First-principles data

the monoclinic Nb₁₂WO₃₃ (001) surface [C2, #5] (top layer half a plane of O, then O and Nb, from the bulk band edges) was studied in r²SCAN, where its E_vac − E_CBM equals 5.3 eV.

the tetragonal AgPb₄O₄Cl (101) surface [P4/n, #85] (top layer Pb, then OCl and AgPb, from the bulk band edges) was studied in HSE06, where its E_vac − E_CBM equals 3.0 eV.

Within r²SCAN, the monoclinic Sr₂InNbO₆ (010) surface [P2₁/c, #14] (top layer O, then O and Sr, from the bulk band edges) is found to have an E_vac − E_CBM of 2.6 eV.

Within HSE06, the (111) surface of Mn2GeO4 [Pbam] (ending in 2 O over MnO, from the bulk band edges) is found to have an E_vac − E_CBM of 2.7 eV.

the tetragonal HgZnSe₂ (110) surface [I4̄2d, #122] (4.2 Å film) was studied in N12-SX, where its E_vac − E_CBM equals 3.4 eV.

the trigonal NaTb(SO₄)₂·H₂O (101̄0) surface [P3₁21, #152] (top layer O, then O and O, from the bulk band edges) was studied in r²SCAN (remark: 4f levels left out), where its E_vac − E_CBM equals 1.5 eV.

Within GGA-PBEsol, the (100) surface of CsSnSe3 [P-1] (11.8 Å film) is found to have an E_vac − E_CBM of 3.9 eV.

Within LDA, the monoclinic Rb₂Cd₂SSe₂ (110) surface [C2/m, #12] (12.2 Å film) is found to have an E_vac − E_CBM of 2.7 eV.

the orthorhombic Sr₂HfS₄ (021) surface [Pbam, #55] (top layer half a plane of S, then half a plane of S and Sr, from the bulk band edges) was studied in r2SCAN+rVV10, where its E_vac − E_CBM equals 3.5 eV.

the orthorhombic LiNO₃·3H₂O (001) surface [Cmcm, #63] (top layer half a plane of Li, then O, from the bulk band edges) was studied in r2SCAN+rVV10, where its E_vac − E_CBM equals 3.0 eV.

the triclinic RbNTeO₃F₄ (100) surface [P1̄, #2] (top layer O, then O, half a plane of N₂F₄ and Rb, from the bulk band edges) was studied in HSE06, where its E_vac − E_CBM equals 3.6 eV.

Within HSE06, the (0001) surface of WMoSe4 [P-3m1] (ending in Se over W, Se, Se and Mo, from the bulk band edges) is found to have an E_vac − E_CBM of 3.9 eV.